DFT results

* film of YGe (010) on barium zirconate (110): r2SCAN+rVV10 minimum interfacial distance 2.14 Å, interfacial dipole energy -0.35 eV
* monoclinic yttrium oxide hydroxide nitrate (Y₄O(NO₃)(OH)₉) in #4: DFT (r2SCAN) largest longitudinal piezoelectric stress constant 0.20 C/m2, effective d_33 along the optimum direction 2.3 pC/N, maximum shear piezoelectric charge constant 3.3 pC/N, magnitude of the hydrostatic piezoelectric coefficient d_h 0.7 pC/N, longitudinal g_max 33.3 mV m/N, max. thickness-mode k² 0.5 %